Calculated properties

Crystal; Space group; Case; Method; Lattice thermal conductivity [W/(m K)]; Isotopically pure lattice thermal conductivity [W/(m K)]; Lattice thermal conductivity in 100 nm grains [W/(m K)]; Lattice thermal diffusivity [mm²/s]; Isochoric heat capacity [MJ/(m³ K)]; Heat capacity weighted anharmonic linewidth percent of frequency
SrSF; Cmce, orthorhombic; at 300 K; r²SCAN; 3.6; 3.6; 2.6; 1.9; 1.89; 2.2